DFT results

| crystal | symmetry | method | mean Bader charge (Ba) [e] | mean Bader charge (Au) [e] | mean Bader charge (Zn) [e] | mean Bader charge (Bi) [e] |
|---|---|---|---|---|---|---|
| tetragonal Bi4ZnAu3Ba2 | #115 | r²SCAN+rVV10 | 1.34 | -0.81 | 0.07 | -0.08 |